| crystal | symmetry | theory | result |
|---|---|---|---|
| NiCo2Se4 | C2/m | PBEsol+DMFT | Sommerfeld coefficient γ 12.929 mJ/(mol K²) |
| KCoO2 | I-42d | harmonic phonons (r2SCAN+U+rVV10, with PBEsol+U's Born charges) | high-to-low edge ratio of the lowest vibrational band gap in r2SCAN with a Hubbard U correction (1 if no gap exists) 1.34; E_ZPE (r²SCAN+U) 52.4 meV atom⁻¹; r2SCAN+U vibrational entropy S_vib at 298 K 103.2 J/(mol K); r2SCAN+U harmonic constant-volume heat capacity at 298 K 82.8 J/(mol K) |